Computed values

Tl2SnSb2Te6 (space group P-31m) by r2SCAN+rVV10 -> volume of the unit cell 382.7 Å³, number of formula units Z 1
Ta4FeB (space group P4/mcc) by DFT-r2SCAN -> volume of the unit cell (Z = 2) 176.5 Å³